Task: estimate the HSE06+SOC result for wurtzstannite copper zinc germanium sulfide.
Answer: undoped carriers of each sign (900 K) 6.8e+14 per cm³

Q: What does HSE06+SOC give for BaSr3Ge2 (Pmc21)?
A: The undoped carriers of each sign (300 K) is 1.8e+14 per cm³, the undoped carriers of each sign (600 K) is 1.3e+17 per cm³ and the undoped carriers of each sign (900 K) is 1.9e+18 per cm³.